Simulation summary

We ran r2SCAN with HSE06 band edges on the point defect v_Nb in NbFeSb half-Heusler (optimal growth conditions for forming the defect) and found that its formation energy (charge -1, Fermi level at VBM) is 2.63 eV, its formation energy (charge -2, Fermi level at VBM) is 3.32 eV and its formation energy (charge -3, Fermi level at VBM) is 4.51 eV.

We ran r2SCAN on NaEuCu2F8 (I422) (at 300 K) and found that its lattice contribution to the thermal conductivity is 2.1 W/m-K, its κ_lat without phonon-isotope scattering is 2.1 W/m-K, its lattice thermal conductivity of a polycrystal with 100 nm grains is 1.8 W/m-K, its lattice thermal diffusivity is 0.75 mm²/s, its CV is 2.86 MJ/(m³ K) and its heat-capacity-weighted anharmonic phonon linewidth as a percentage of frequency is 4.3.